Computed values

CsTb2Ag3Se5 in Cmcm by r2SCAN+rVV10 shifted to the HSE06 gap → refractive index at long wavelengths 2.64, electronic permittivity 6.95, refractive index at 589 nm 2.95, birefringence at long wavelengths 0.094, birefringence at 589 nm 0.125, onset of direct absorption at 1 per μm 2.29 eV
C10H14MgN4O8 in P-1 by r2SCAN+rVV10 shifted to the HSE06 gap → refractive index at long wavelengths 1.68, electronic permittivity 2.82, refractive index at 589 nm 1.71, birefringence at long wavelengths 0.335, birefringence at 589 nm 0.362, Abbe number 32
Na2PmSmS4 in P2/m by r2SCAN shifted to the HSE06 gap → refractive index at long wavelengths 2.24, electronic permittivity 5.01, refractive index at 589 nm 2.36, birefringence at long wavelengths 0.123, birefringence at 589 nm 0.153, Abbe number 14
C8H40N4O16P4 in P2_1/c by r2SCAN+rVV10 shifted to the HSE06 gap → refractive index at long wavelengths 1.53, electronic permittivity 2.35, refractive index at 589 nm 1.54, birefringence at long wavelengths 0.009, birefringence at 589 nm 0.009, Abbe number 86
Tl3La2CeS6 in C2/m by r2SCAN+rVV10 shifted to the HSE06 gap → refractive index at long wavelengths 2.32, electronic permittivity 5.39, refractive index at 589 nm 2.41, birefringence at long wavelengths 0.002, birefringence at 589 nm 0.004, Abbe number 21
BaTeSe2 in P2/m by r2SCAN+rVV10 shifted to the HSE06 gap → refractive index at long wavelengths 3.47, electronic permittivity 12.0, refractive index at 589 nm 4.09, birefringence at long wavelengths 1.645, birefringence at 589 nm 2.491, onset of direct absorption at 1 per μm 1.28 eV
Cu2Ti3W(PO4)6 in P1 by r2SCAN+U shifted to the HSE06 gap → refractive index at long wavelengths 1.96, electronic permittivity 3.85, refractive index at 589 nm 1.95, birefringence at long wavelengths 0.076, birefringence at 589 nm 0.227, onset of direct absorption at 1 per μm 1.54 eV
TlUO2(HSeO3)(SeO3) in P2_1/c by r2SCAN shifted to the HSE06 gap → refractive index at long wavelengths 1.87, electronic permittivity 3.48, refractive index at 589 nm 1.91, birefringence at long wavelengths 0.077, birefringence at 589 nm 0.091, Abbe number 26
NaCuNiF6 in P-31c by r2SCAN+U shifted to the HSE06 gap → refractive index at long wavelengths 1.63, electronic permittivity 2.64, refractive index at 589 nm 1.73, birefringence at long wavelengths 0.095, birefringence at 589 nm 0.169, onset of direct absorption at 1 per μm 2.62 eV
MgV4O8 in Pm by r2SCAN+U shifted to the HSE06 gap → refractive index at long wavelengths 2.55, electronic permittivity 6.48, refractive index at 589 nm 3.49, birefringence at long wavelengths 0.078, birefringence at 589 nm 0.733, onset of direct absorption at 1 per μm 1.73 eV
SrPbCl4 in I4_1/amd by r2SCAN+rVV10 shifted to the HSE06 gap → refractive index at long wavelengths 1.91, electronic permittivity 3.65, refractive index at 589 nm 1.96, birefringence at long wavelengths 0.003, birefringence at 589 nm 0.004, Abbe number 27
ZnSe in R3m by r2SCAN shifted to the HSE06 gap → refractive index at long wavelengths 2.45, electronic permittivity 6.02, refractive index at 589 nm 2.62, birefringence at long wavelengths 0.012, birefringence at 589 nm 0.010, onset of direct absorption at 1 per μm 2.49 eV [experiment: ZnSe (F-43m): electronic permittivity 5.7; ZnSe (phase not stated): refractive index 2.39 (single crystal, at 10600 nm, cubic)]